Simulation summary

crystal  space group  method  Cv (T = 50 K) [J/(mol K)]  Cv (T = 100 K) [J/(mol K)]  Cv (T = 200 K) [J/(mol K)]  Cv (T = 298 K) [J/(mol K)]  Cv (T = 600 K) [J/(mol K)]  Cv (T = 1000 K) [J/(mol K)]
lithium magnesium nitride (LiMgN)  Pnma  r2SCAN meta-GGA  2.4  13.8  39.3  54.3  68.7  72.6
Ho2CoIn8  P4/mmm  r2SCAN meta-GGA  135  222  260  267  273  274
Cu3In3O8  P21/c  r2SCAN meta-GGA  42  113  218  274  326  340
RbGd2CuS4  Cmcm  r2SCAN meta-GGA  64.8  126.4  173.6  187.2  196.0  198.4
LiU3O8  Amm2  r²SCAN+U  42  113  205  245  283  293
BaSb2O6  P-31m  r2SCAN meta-GGA  34.2  72.9  131.4  167.4  207.0  217.8
Sr5Cr3O12F  P21  r²SCAN+U  99  225  353  414  485  508
FeNbTe3  P21/m  r²SCAN+rVV10  48.0  89.0  113.5  119.5  123.5  124.0
MnC10O2N8H8  P-1  r²SCAN+rVV10  72  160  264  339  493  592
NaErCl4  P2/c  r²SCAN+rVV10  55.8  101.4  133.2  141.6  147.6  148.8
garnet-type Mn3Fe2Ge3O12  -  r²SCAN+U  60  166  306  380  460  484
Cu2MnTe2  F-43m  r2SCAN meta-GGA  56.5  97.0  116.5  121.0  123.5  124.5
AgZnNi2F8  C2/m  r²SCAN+U  48  128  222  258  288  295
Na2PtO3  Fddd  r2SCAN meta-GGA  13.2  45.0  93.0  117.6  140.4  145.8
indium(III) phosphite (In2(HPO3)3)  P63/m  r2SCAN meta-GGA  56  116  197  250  338  382
AgZnMn4Se8  F-43m  r2SCAN meta-GGA  127  245  316  333  346  347